Crystal	Space group	Theory	Result
Au3K2Si4O8	Pmmm, No. 47	DFT (r2SCAN)	unit-cell volume 657.2 Å³; number of formula units Z 2
Ca2TeCl2	P-3m1, No. 164	DFT (r2SCAN)	unit-cell volume (5 atoms) 141.2 Å³; volume per atom 28.24 Å³